Computed values

r2SCAN predicts that Y2Pt4CuSb3 (space group P-4m2, tetragonal) has an Y 4d orbital occupancy per atom of 2.1, a barycentre of the filled part of the Y 4d band referenced to the Fermi energy of -2.60 eV, a Pt 5d orbital occupancy per atom of 9.1, a barycentre of the filled part of the Pt 5d band referenced to the Fermi energy of -3.83 eV, a Cu 3d orbital occupancy per atom of 9.8 and a barycentre of the filled part of the Cu 3d band referenced to the Fermi energy of -2.54 eV.
r2SCAN gives AgAlCr4Se8 (space group F-43m) (at 300 K) a cutoff frequency for 50% of the phonon heat transport of 29 1/cm and a cutoff frequency for 90% of the phonon heat transport of 92 1/cm.
r2SCAN predicts that Y4CuAu3 (space group Pmm2, orthorhombic) has an interband part of Im ε(ω) at a photon energy of 0.5 eV of 78, an interband part of Im ε(ω) at a photon energy of 0.75 eV of 52, an interband part of Im ε(ω) at a photon energy of 1 eV of 40, an interband part of Im ε(ω) at a photon energy of 1.25 eV of 33, an interband part of Im ε(ω) at a photon energy of 1.5 eV of 20 and an interband part of Im ε(ω) at a photon energy of 2 eV of 12.
HSE06 gives Ca3HfSi2O9 (space group P21/c, monoclinic) a theoretical minimum direct band gap of 6.57 eV, a theoretical band gap with SOC of 6.44 eV and a theoretical direct band gap with SOC of 6.57 eV.